Computed values

Compound  Space group  Method  Result
luzonite-type InGa₃P₄  -  HSE  volume of the unit cell 173.1 Å³; number of formula units Z 1
LaIn₃  Pm3̄m  r²SCAN  volume of the unit cell (4 atoms) 108.3 Å³
Pb₄SnSeTe₄  P4mm  LDA  volume of the unit cell 290.0 Å³; number of atoms in the cell 10
Au₈SnSi  P4̄2m  r²SCAN  volume of the unit cell 197.1 Å³; number of formula units Z 1
In₄AlP₃Bi₂  I4̄m2  AM05  volume of the unit cell 590.9 Å³; number of atoms in the cell 20
Ca₂NbO₄  Pbca  r2SCANh  volume of the unit cell (28 atoms) 374.9 Å³
SnPtS4  P2/m  MACE-MPA-0+D3(BJ) (machine-learned potential)  volume of the unit cell (6 atoms) 122.8 Å³
PbLaN  P4/nmm  r²SCAN  volume of the unit cell (Z = 2) 157.5 Å³